Simulation summary

At the ensemble Monte Carlo (on r2SCAN's valleys corrected by HSE06, with an input set by hand) level, BeLiP (space group P6₃mc) (bands: hse06, direction: fastest, kelvin: 300, field: 100, length: 50, deformation: 0.5) (remark: with an input chosen by hand) shows an electron mobility along the field by Monte Carlo of 290 cm²/(V s).
At the r2SCAN+rVV10 level, Si₀.₆₂P₀.₃Y₀.₀₈O₂.₁₁ glass (remark: a learned potential made the glass) shows a mean Born charge (O) of -1.60 e, a mean Born charge (P) of 3.51 e, a mean Born charge (Si) of 3.31 e and a mean Born charge (Y) of 3.65 e.
According to TASK, Ni₂CuPtFe (space group Pm) (Pm chemical order, 47% hetero-pairs) has a density of states within about 0.4 eV of the Fermi level of 0.874 states/eV per atom, a spin polarisation near the Fermi level of -66.70 % and a largest spin moment on one atom of 3.136 μB.
At the r2SCAN+rVV10 level, C₂₂H₄₂Si₂ (space group P-1) shows a distance to the next valence band of 0.07 eV.
At the r2SCAN shifted to the HSE06 gap level, K₃CmSb₂O₆ (space group P-3m1) shows an onset of direct absorption at 1 per μm of 3.95 eV, a calculated onset above band gap of 0.40 eV, an onset of direct absorption at 10 per μm of 4.18 eV, a direct absorption at 589 nm of 0.00 per μm and an efficiency of an ideal solar cell 0.5 μm thick by direct absorption of 0.0 %.
At the DFT (r2SCAN) level, AuCuGe (space group P4/nmm) shows a width of hyperbolic range of 0.00 eV and a mean interband ε2 from 800 to 2500 nm of 33.
At the DFT (r2SCAN) level, Mo₅W₂V₅ (space group C2/m) shows a resistivity times mean free path along worst axis of 10.2 ×10⁻¹⁶ Ω m².
At the DFT (r2SCAN) level, SnAlSc₄N₂ (space group P-6m2) shows a width of hyperbolic range of 0.00 eV and a mean interband ε2 from 800 to 2500 nm of 28.
At the DFT (r2SCAN) level, a (100)-oriented B2 PdMg surface (terminated by half a plane of Pd, with Mg beneath) shows a surface energy of 1.60 J/m².
According to hybrid DFT (HSE06), zirconium at the lanthanum position in lanthanum monosilicate (space group P2₁/c) (Wyck. 4e, frac. coords [0.01, 0.12, 0.23]) has a transition level above valence band (+1/0) of 5.41 eV, a transition level below conduction band (+1/0) of 0.83 eV, a transition level above valence band (0/-1) of 5.74 eV, a transition level below conduction band (0/-1) of 0.50 eV, a transition level above valence band (-1/-2) of 5.91 eV and a transition level below conduction band (-1/-2) of 0.33 eV.
According to DFT (r2SCAN), Zn₆Rh₅Ni (space group Immm) has a plasma frequency of 5.82 eV, a rms Fermi velocity of 6.35 ×10⁵ m/s, a resistivity times mean free path of 9.85 ×10⁻¹⁶ Ω m², a lowest plasma frequency of 5.54 eV, a highest plasma frequency of 6.12 eV and a resistivity times mean free path along best axis of 9.11 ×10⁻¹⁶ Ω m².
At the PET-OMat-S (machine-learned potential) level, iron at the scandium position in CrB-type scandium monosilicide (space group Cmcm) (1/14 substitution) shows a substitution energy of 2.48 eV.